Ni₂CoSb (No. 123) by r²SCAN with spin–orbit coupling => orbital moments (spins along c, Ni) 0.029 μB, orbital moments (spins along c, Co) 0.043 μB, orbital moments (spins along a, Ni) 0.015 μB, orbital moments (spins along a, Co) 0.060 μB
InSbSe₃ (No. 36) by HSE06 with spin–orbit coupling => undoped Seebeck coefficient (a, 300 K) -236 μV/K, undoped Seebeck coefficient (a, 900 K) -22 μV/K, undoped Seebeck coefficient (b, 300 K) -638 μV/K, undoped Seebeck coefficient (b, 600 K) -334 μV/K, undoped Seebeck coefficient (b, 900 K) -262 μV/K
NiPtO₃ (No. 33) by r²SCAN+U => bulk modulus 226 GPa
NbW₃S₃Se₅ (No. 6), neutral sulfur vacancy (site 3 of 3), 24-atom cell by rVV10 => density of states within about 0.4 eV of the Fermi level 0.346 states/eV per atom